DFT results

trigonal Ga3Sr3SbSi2O14 (space group P321, trigonal), germanium-for-antimony substitution | r²SCAN with HSE06 band edges (remark: further charges may be stable) | no-phonon line energy for electron trapping by the defect in charge state 0: 3.66 eV | structural relaxation energy after a defect of charge 0 captures an electron: 1.53 eV | mean phonon energy ħω for electron capture at q = 0: 58 meV | lower-bound estimate of the Huang–Rhys parameter S for electron trapping in charge state 0: 26.2 | classical barrier for nonradiative electron capture in the 0 charge state: 0.74 eV | PL peak position for radiative electron capture by the 0 charge state: 2.13 eV
monoclinic Ga2TeS2 (space group Cc, monoclinic), gallium vacancy, site 4a at 0 0.07 0 | r²SCAN+rVV10 with HSE06 band edges (remark: further charges may be stable) | ZPL energy for hole capture by the -2 charge state: 1.51 eV | lattice reorganization energy λ (h⁺ capture, initial q = -2): 0.44 eV | average phonon energy for hole capture in charge state -2: 18 meV | lower bound on the HR factor for hole capture at charge -2: 24.3 | classical hole capture barrier (q = -2): 0.66 eV | emission peak energy for radiative hole capture in charge state -2: 1.07 eV
NaI3O8 (space group P-4), Cl on O's site, site 4h at 0.27 0.43 0.79 | r²SCAN with HSE06 band edges | ZPL energy for hole capture by the -1 charge state: 2.49 eV | lattice reorganization energy λ (h⁺ capture, initial q = -1): 0.91 eV | average phonon energy for hole capture in charge state -1: 46 meV | lower bound on the HR factor for hole capture at charge -1: 19.9 | classical hole capture barrier (q = -1): 0.67 eV | emission peak energy for radiative hole capture in charge state -1: 1.57 eV
alpha-Al2O3, antimony-for-aluminum substitution | r²SCAN with HSE06 band edges (remark: further charges may be stable) | ZPL energy for hole capture by the 0 charge state: 4.18 eV | lattice reorganization energy λ (h⁺ capture, initial q = 0): 1.33 eV | average phonon energy for hole capture in charge state 0: 76 meV | lower bound on the HR factor for hole capture at charge 0: 17.4 | classical hole capture barrier (q = 0): 1.52 eV | emission peak energy for radiative hole capture in charge state 0: 2.85 eV
alpha-PbO2-type TiO2, oxygen self-interstitial | r²SCAN with HSE06 band edges | no-phonon line energy for electron trapping by the defect in charge state +2: 2.98 eV | classical barrier for nonradiative electron capture in the +2 charge state: 0.05 eV
Mg3WO6 (space group R-3), O vacancy, site 18f at 0.02 0.2 0.4 | r²SCAN with HSE06 band edges (remark: further charges may be stable) | ZPL energy for hole capture by the +1 charge state: 3.79 eV | lattice reorganization energy λ (h⁺ capture, initial q = +1): 1.55 eV | average phonon energy for hole capture in charge state +1: 57 meV | lower bound on the HR factor for hole capture at charge +1: 27.1 | classical hole capture barrier (q = +1): 0.81 eV | emission peak energy for radiative hole capture in charge state +1: 2.24 eV
orthorhombic MgLi2Br4 (space group Cmmm, orthorhombic), copper-for-magnesium substitution | r²SCAN with HSE06 band edges | no-phonon line energy for electron trapping by the defect in charge state 0: 3.28 eV | structural relaxation energy after a defect of charge 0 captures an electron: 0.71 eV | mean phonon energy ħω for electron capture at q = 0: 27 meV | lower-bound estimate of the Huang–Rhys parameter S for electron trapping in charge state 0: 26.6 | classical barrier for nonradiative electron capture in the 0 charge state: 2.33 eV | PL peak position for radiative electron capture by the 0 charge state: 2.57 eV
orthorhombic AlCuSeS (space group I2_12_12_1, orthorhombic), fluorine-for-sulfur substitution | r²SCAN with HSE06 band edges | ZPL energy for hole capture by the -1 charge state: 1.75 eV | lattice reorganization energy λ (h⁺ capture, initial q = -1): 0.44 eV | average phonon energy for hole capture in charge state -1: 26 meV | lower bound on the HR factor for hole capture at charge -1: 16.7 | classical hole capture barrier (q = -1): 0.99 eV | emission peak energy for radiative hole capture in charge state -1: 1.31 eV
inverse spinel Mg2SnO4 (space group Imma), N on O's site, site 8i at 0.23 0.25 0.0 | r²SCAN with HSE06 band edges | ZPL energy for hole capture by the -1 charge state: 2.47 eV | lattice reorganization energy λ (h⁺ capture, initial q = -1): 1.02 eV | average phonon energy for hole capture in charge state -1: 57 meV | lower bound on the HR factor for hole capture at charge -1: 17.9 | classical hole capture barrier (q = -1): 0.52 eV | emission peak energy for radiative hole capture in charge state -1: 1.46 eV
orthorhombic SnZnP14 (space group Pnma, orthorhombic), hydrogen at an interstitial site | r²SCAN with HSE06 band edges | ZPL energy for hole capture by the -1 charge state: 1.01 eV | lattice reorganization energy λ (h⁺ capture, initial q = -1): 0.58 eV
monoclinic Hf3O3N2 (space group Cm, monoclinic), nitrogen-on-oxygen antisite, site 2a at 0.11 0 0.18 | r²SCAN with HSE06 band edges (remark: further charges may be stable) | no-phonon line energy for electron trapping by the defect in charge state 0: 4.02 eV | structural relaxation energy after a defect of charge 0 captures an electron: 0.85 eV | mean phonon energy ħω for electron capture at q = 0: 50 meV | lower-bound estimate of the Huang–Rhys parameter S for electron trapping in charge state 0: 16.9 | classical barrier for nonradiative electron capture in the 0 charge state: 2.96 eV | PL peak position for radiative electron capture by the 0 charge state: 3.17 eV
hexagonal Ta6O19Te2 (space group P6_3/m, hexagonal), tellurium vacancy | r²SCAN+rVV10 with HSE06 band edges | no-phonon line energy for electron trapping by the defect in charge state +2: 2.34 eV | structural relaxation energy after a defect of charge +2 captures an electron: 1.55 eV | mean phonon energy ħω for electron capture at q = +2: 49 meV | lower-bound estimate of the Huang–Rhys parameter S for electron trapping in charge state +2: 31.7 | classical barrier for nonradiative electron capture in the +2 charge state: 0.10 eV | PL peak position for radiative electron capture by the +2 charge state: 0.79 eV